Simulation summary

[r2SCAN] TaCoIr2 (P4/mmm): modulus of the Co atomic spin moment with SO coupling = 1.44 μ_B
[r2SCAN] RuY₃Si₃ (Pnma, #62): resistivity × MFP, worst axis = 80.4 ×10⁻¹⁶ Ω m²
[r2SCAN] Fe₃HfB₂ (P6/mmm, #191): L* value = 80, CIELAB a* = -2, CIELAB b* = 9, CIELAB chroma C* = 9
[r²SCAN+rVV10] NbAgCs₂Se₄ (Fddd, #70): cv at 298 K = 0.245 J g⁻¹ K⁻¹
[PET-OMAD-S (machine-learned potential)] Mg3Pt2Au (P4/mmm) (remark: without LO-TO splitting): highest Γ-point phonon frequency = 309 cm^-1
[PBEsol] SnPdF₆ (R3̄m, #166): lowest zone-centre optic mode frequency (negative when imaginary) = -80.87 cm^-1
[r²SCAN+U shifted to the HSE06 gap] doubly ordered perovskite WNiHoNaO₆ (remark: 4f levels left out): direct absorption edge (α = 1 μm⁻¹) = 4.43 eV, calculated absorption onset relative to the band gap = 0.08 eV, direct absorption edge (α = 10 μm⁻¹) = 4.70 eV, 589 nm absorption coefficient due to k-conserving transitions = 0.00 per μm, photovoltaic efficiency limit of a 0.5 μm film from direct optical transitions = 0.0 %
[rev-vdW-DF2] HfCdAu₂Se₂Te₂ (Fmm2, #42) (remark: doubtful: it includes the strain energy of another functional's geometry): ΔEf = -0.3 eV per atom
[r2SCAN] Ni₂FeLa (P6₃/mmc, #194): L* value = 80, CIELAB a* = -4, CIELAB b* = 3, CIELAB chroma C* = 5
[TM] rock-salt lead(II) telluride, vanadium-for-lead substitution, 1 out of 16: calculated largest gap near EF = 0.399 eV, calculated energy gap between occupied and unoccupied states = 0.399 eV; vs observed: undoped PbTe (rock salt, Fm-3m): band gap = 0.31 eV (300 K)
[r²SCAN+rVV10] Bi₃Cd₂Ca₂ (C2/m, #12): crystal density = 7.38 g/cm³, E_hull (compound itself excluded from the hull) = 13 meV atom⁻¹, E_coh per atom = 2.68 eV per atom, density of states at the Fermi level = 0.00 per eV per atom
[r2SCAN] CoPt2 (I41/amd): crystal density = 17.53 g/cm³, E_hull (compound itself excluded from the hull) = 26 meV atom⁻¹, E_coh per atom = 5.49 eV per atom